crystal & space group & method & remark & result \\
\hline
ScPt$_{2}$Zn$_{3}$ & P6/mmm, hexagonal & DFT (LDA) & - & unit cell volume (6 atoms) 92.35 Å³ \\
Nd$_{2}$CN$_{2}$O$_{2}$ & P$\bar{3}$m1, trigonal & DFT-PBEsol & - & unit cell volume 104.7 Å³; number of atoms in the cell 7 \\
9R-zinc sulfide & - & DFT-PBEsol & - & unit cell volume (hexagonal axes, 18 atoms) 346.4 Å³; volume per atom 19.25 Å³ \\
YSc$_{2}$InN & P4/mmm, tetragonal & DFT-PBEsol & - & unit cell volume (5 atoms) 93.74 Å³ \\
InB$_{4}$P$_{4}$Sb & I$\bar{4}$, tetragonal & PET-OMat-S (machine-learned potential) & - & unit cell volume 303.9 Å³; number of atoms in the cell 20; volume per atom 15.19 Å³ \\
KNi$_{4}$As$_{2}$ & R$\bar{3}$m, rhombohedral & DFT-r2SCAN & - & unit cell volume (hexagonal axes) 345.4 Å³; number of formula units Z 3 \\
Mo$_{4}$S$_{5}$Se$_{3}$ & P3m1, trigonal & PBE+D3(BJ) & - & unit cell volume 217.9 Å³; number of formula units Z 1 \\
BaAu$_{2}$AlGe & F222, orthorhombic & rev-vdW-DF2 & - & unit cell volume 469.4 Å³; number of atoms in the cell 20 \\
SrPb & Cmcm, orthorhombic & DFT-PBE & - & unit cell volume (8 atoms) 299.6 Å³; volume per atom 37.46 Å³ \\
AlSb (aluminum antimonide) & P4$_{2}$/mnm, tetragonal & r²SCAN+rVV10 & - & unit cell volume (8 atoms) 245.3 Å³ \\
Sc$_{3}$Ag$_{3}$VTe$_{8}$ & R$\bar{3}$m, rhombohedral & PET-OMat-S (machine-learned potential) & - & unit cell volume (hexagonal axes, 45 atoms) 1258 Å³ \\
MgHfNb7C6As4 & Pm & DFT-r2SCAN & - & unit cell volume 278.9 Å³; number of formula units Z 1; volume per atom 14.68 Å³ \\
Y$_{2}$TaNbSn$_{2}$ & P$\bar{4}$m2, tetragonal & SCAN & - & unit cell volume 141.5 Å³; number of atoms in the cell 6; volume per atom 23.59 Å³ \\
Mo$_{3}$Co$_{3}$Pt$_{2}$ & Pmm2, orthorhombic & DFT-HSE06 & doubtful & unit cell volume 115.3 Å³; number of formula units Z 1 \\
Ga$_{2}$Al$_{2}$PSbAs$_{2}$ & Fmm2, orthorhombic & revPBE0+SOC & - & unit cell volume 766.1 Å³; number of formula units Z 4; volume per atom 23.94 Å³ \\
Ca$_{2}$AuMg & P4/mmm, tetragonal & DFT-r2SCAN & - & unit cell volume 105.0 Å³; number of formula units Z 1 \\
TlInCl$_{6}$ & C2, monoclinic & vdW-DF-C09 & - & unit cell volume 421.6 Å³; number of atoms in the cell 16 \\
Hf$_{2}$Zr$_{3}$Sb$_{4}$ & P6$_{3}$/mcm, hexagonal & DFT-r2SCAN & - & unit cell volume (18 atoms) 396.2 Å³ \\
ordered Ga$_{0.25}$Al$_{0.75}$N & P3m1, trigonal & LAK & - & unit cell volume (8 atoms) 86.38 Å³; volume per atom 10.80 Å³ \\
BaV$_{2}$O$_{6}$ (barium metavanadate) & Pmc2$_{1}$, orthorhombic & DFT-r2SCAN & - & unit cell volume (18 atoms) 304.9 Å³ \\
CoSn-type iron monostannide & - & DFT-r2SCAN & - & unit cell volume 110.2 Å³; number of atoms in the cell 6; volume per atom 18.37 Å³ \\
Ge (germanium) & Cmcm, orthorhombic & GFN1-xTB (tight binding) & - & unit cell volume 194.8 Å³; number of atoms in the cell 8 \\
Fr$_{2}$GeCl$_{4}$ & I4/mmm, tetragonal & MS0 & - & unit cell volume 495.1 Å³; number of formula units Z 2 \\
B2 TaRu & Pm$\bar{3}$m, cubic & DFT (LDA) & - & unit cell volume 30.33 Å³; number of atoms in the cell 2 \\